## Li$_3$PaO$_4$ (I4/mmm)
r2SCAN results
energy above hull: 0.0 meV/atom
cohesive energy: 5.71 eV/atom
density: 6.15 g/cm³
formation energy with spin-orbit coupling: -2.910 eV/atom

## Ba2BiI (R-3m)
r²SCAN+rVV10 results
electron density of states mass: 0.98 m_e
effective density of conduction states at 300 K: 2.4e+19 per cm³
distance to the next conduction band: 1.75 eV
hole mass: 1.8 m_e
hole density of states mass: 3.7 m_e
effective density of valence states at 300 K: 1.8e+20 per cm³

## TiNi$_5$ (Cmmm), (010) surface, 5.3 Å slab
r2SCAN results
density of states within about 0.2 eV of the Fermi level: 1.120 states/eV per atom

## NaHF$_2$ (I4/mcm), electrons in the conduction band
HSE06 with spin–orbit coupling results
Seebeck coefficient at 600 K (doping 1e+18 per cm³): -509 μV/K
Seebeck coefficient at 600 K (doping 1e+19 per cm³): -313 μV/K
Seebeck coefficient at 600 K (doping 1e+20 per cm³): -135 μV/K